formula & space group & case & method & result \\
\hline
TaIrB4 & Pmma & - & r²SCAN & density 12.01 g/cm³; cohesive energy 7.00 eV/atom; states at Fermi level 0.29 per eV per atom \\
KLaTi2O6 & Pmm2 & H_O (site 4 of 4), 1 out of 24 & PBEsol & substitution energy 3.65 eV \\